Crystal & Space group & Theory & Remark & Computed band gap [eV] \\
\hline
Nd2Ti3O9 & C2/m & r2SCAN & 4f levels left out & 2.8 \\
CsZnSb & P$\bar{6}$m2 & HSE06 & - & 1.2 \\